DFT results

At the DFT-LDA level, Ca2LaSe3 in Immm, no. 71 shows a volume of 25 Å³/atom.

According to TM, Y2W in I4/mmm (at 8 GPa) has a volume of 23 Å³/atom.